| Compound | Symmetry | Case | Functional | Result |
|---|---|---|---|---|
| GaInAsP | P$\bar{4}$m2, no. 115 | -0.75% strain applied along the [001] axis | DFT-HSE06 | lowest zone-centre optic mode frequency (negative when imaginary) 54.34 1/cm |
| CuAl$_2$W | P4/mmm, no. 123 | - | PET-OMat-S (machine-learned potential) | lowest zone-centre optic mode frequency (negative when imaginary) 77.62 1/cm |
| Al$_4$Nb$_2$La | I4/mmm, no. 139 | - | MACE-MPA-0 (machine-learned potential) | lowest zone-centre optic mode frequency (negative when imaginary) 84.22 1/cm |
| ReRbCl$_6$ | R$\bar{3}$, no. 148 | +1% biaxial strain parallel to (10$\bar{1}$0), zero out-of-plane strain | DFT-r2SCAN | lowest zone-centre optic mode frequency (negative when imaginary) 40.65 1/cm |
| MgZnO2 | P4/mmm | at 5 GPa | DFT-PBEsol | lowest zone-centre optic mode frequency (negative when imaginary) 187.9 1/cm; Tr(κ$_L$)/3 at 300 K 23.76 W/mK; lattice thermal conductivity perpendicular to the c axis at 300 K 23.84 W/mK; lattice thermal conductivity parallel to c (300 K) 23.60 W/mK; lattice thermal conductivity (κ$_{xx}$ + κ$_{yy}$ + κ$_{zz}$)/3 at 300 K with one isotope per element 24.54 W/mK |
| MgPb$_4$TeSe$_4$ | I4/m, no. 87 | - | GFN1-xTB (tight binding) | lowest zone-centre optic mode frequency (negative when imaginary) 30.24 1/cm |
| AsSb3Se3Te3 | Pm | - | DFT (LDA) | lowest zone-centre optic mode frequency (negative when imaginary) 42.28 1/cm |
| WRu2Ni | I4/mmm | - | SevenNet-0 (machine-learned potential) | lowest zone-centre optic mode frequency (negative when imaginary) 110.3 1/cm |
| MoN$_2$ (molybdenum dinitride) | P6$_3$/mmc, no. 194 | -1.2% strain applied along the [11$\bar{2}$0] axis | DFT-r2SCAN | lowest zone-centre optic mode frequency (negative when imaginary) 160.0 1/cm; Tr(κ$_L$)/3 at 300 K 127.2 W/mK; lattice thermal conductivity perpendicular to the c axis at 300 K 124.2 W/mK; lattice thermal conductivity parallel to c (300 K) 133.3 W/mK; lattice thermal conductivity (κ$_{xx}$ + κ$_{yy}$ + κ$_{zz}$)/3 at 300 K with one isotope per element 177.9 W/mK |
| Hg$_3$Cd$_4$S$_6$Se | R3m, no. 160 | under 1 GPa pressure | DFT-r2SCAN | lowest zone-centre optic mode frequency (negative when imaginary) 13.55 1/cm |
| Zn2GaAl2 | P-3m1 | - | DFT-PBEsol | lowest zone-centre optic mode frequency (negative when imaginary) 82.87 1/cm |
| HgPtW | P4/nmm, no. 129 | - | MACE-MPA-0 (machine-learned potential) | lowest zone-centre optic mode frequency (negative when imaginary) 13.18 1/cm |
| PtNa$_2$Se$_2$ | Cmc2$_1$, no. 36 | +2.4% strain applied along the [010] axis | PET-MAD-S 1.6 (machine-learned potential) | lowest zone-centre optic mode frequency (negative when imaginary) 20.44 1/cm |
| Ga$_3$InP$_2$Sb$_2$ | Pm, no. 6 | - | DFT-r2SCAN | lowest zone-centre optic mode frequency (negative when imaginary) 24.10 1/cm |
| Ca$_4$OS$_3$ | Pmn2$_1$, no. 31 | [100], [010] shear strain component = +1.2% | DFT-PBEsol | lowest zone-centre optic mode frequency (negative when imaginary) 41.72 1/cm |
| TiCr2 | Fd-3m | -0.5% uniaxial strain along [111] | DFT-r2SCAN | lowest zone-centre optic mode frequency (negative when imaginary) 236.8 1/cm |